First-principles data

With r2SCAN meta-GGA, we obtain for La$_{3}$Pt$_{4}$Ga$_{7}$ (C2/m, monoclinic) a distance between the nearest platinum and gallium atoms of 2.51 Å, a distance between the nearest lanthanum and platinum atoms of 2.95 Å and a distance between the nearest lanthanum and gallium atoms of 3.13 Å.
With r2SCAN meta-GGA, we obtain for Ti$_{6}$Co$_{16}$Si$_{7}$ (Fm-3m, cubic) a vib. free energy (50 K) of 48 meV atom⁻¹, a vib. free energy (100 K) of 46 meV atom⁻¹, a vib. free energy (200 K) of 36 meV atom⁻¹, a vib. free energy (298 K) of 16 meV atom⁻¹, a vib. free energy (600 K) of -84 meV atom⁻¹ and a vib. free energy (1000 K) of -275 meV atom⁻¹.
With r2SCAN+U, we obtain for Rb$_{2}$YPuO$_{6}$ (Fm-3m, cubic) a net magnetic moment μ of 0.0 Bohr magnetons per atom.
With r2SCAN+U, we obtain for Ga$_{4}$V$_{2}$O$_{9}$ (C2/m, monoclinic) a largest atom-resolved magnetic moment of 1.52 μ_B, a magnetization of 0.00 T and a min(E$_{non}$-FM) − E$_{FM}$ of -12 meV per magnetic atom.